First-principles data

simple cubic antimony (Sb) was studied in r2SCAN+rVV10, where its E_hull equals 46 meV/atom, its cohesive energy of the solid equals 2.75 eV per atom, its N(E_F) equals 0.46 per eV per atom, its band-structure Sommerfeld coefficient γ_band equals 1.09 mJ/(mol K²), its ρ equals 6.97 g/cm³ and its heat of formation with spin-orbit effects included equals 0.046 eV per atom. When Sb (R-3m) is measured, the cohesive energy is 62.7 kcal/mol and the Sommerfeld coefficient is 0.11 mJ/(mol K²) (low-temperature heat capacity). When Sb (amorphous, IV, explosive) is measured, the formation enthalpy is 2.54 kcal/mol (298 K, relative to crystalline Sb III). When Sb (hexagonal, R-3m) is measured, the density is 6.69 g/cm³ (293 K).
CaAl2S4 (calcium thioaluminate) [I422] was studied in GGA-PBEsol, where its heat capacity at constant pressure (300 K) equals 154.00 J/(mol K), its entropy at 298.15 K equals 185.71 J/(mol K), its long-wavelength refractive index n_∞ averaged over polarisation directions equals 2.297 and its linear birefringence (e-ray index minus o-ray index) equals 0.131.
Within r2SCAN meta-GGA, LuOsB4 [Pbam] is found to have an E_hull of 4 meV/atom, a cohesive energy of the solid of 6.84 eV per atom, a N(E_F) of 0.14 per eV per atom, a band-structure Sommerfeld coefficient γ_band of 1.98 mJ/(mol K²), a ρ of 11.44 g/cm³ and a heat of formation with spin-orbit effects included of -0.630 eV per atom.
CrCu3TeSe3 [R3m] was studied in PBEsol+DMFT, where its electronic specific heat coefficient C_el/T equals 61.416 mJ/(mol K²).
Within r2SCAN, harmonic, at constant volume, CoNiGaSnGe [P3m1] is found to have a lattice specific heat at 298 K in the harmonic approximation (r2SCAN) of 118.5 J/(mol K).
La4NiPdN4 [Cmmm] was studied in PBEsol+DMFT, where its electronic specific heat coefficient C_el/T equals 0.71 mJ/(mol K²).
Within r2SCAN, harmonic, at constant volume, TaNi4Al3 [R-3m] is found to have a lattice specific heat at 298 K in the harmonic approximation (r2SCAN) of 181.6 J/(mol K).
Within PBEsol+DMFT, Ti3CoS6 [R-3] is found to have an electronic specific heat coefficient C_el/T of 46.75 mJ/(mol K²). Measurements on Co0.3333TiS2 (alloy) find a Sommerfeld coefficient of 30 mJ/(mol K²).
Within PBEsol+DMFT, VCo4Al5 [P4/mmm] is found to have an electronic specific heat coefficient C_el/T of 13.92 mJ/(mol K²).
TiN [P-6m2] was studied in PBEsol+DMFT, where its electronic specific heat coefficient C_el/T equals 8.712 mJ/(mol K²). When TiN (Fm-3m) is measured, the Sommerfeld coefficient is 2.5 mJ/(mol K²) (low-temperature specific heat).
cubic dizirconium carbide (Zr2C) [Fd-3m] was studied in r2SCAN meta-GGA, where its phonon entropy at 50 K equals 3.3 J/(mol K), its phonon entropy at 100 K equals 16.5 J/(mol K), its phonon entropy at 200 K equals 44.7 J/(mol K), its phonon entropy at 298 K equals 67.2 J/(mol K), its phonon entropy at 600 K equals 113.7 J/(mol K) and its phonon entropy at 1000 K equals 150.6 J/(mol K).
Within PBEsol+DMFT, ZrPdSi [P63mc] is found to have an electronic specific heat coefficient C_el/T of 2.145 mJ/(mol K²).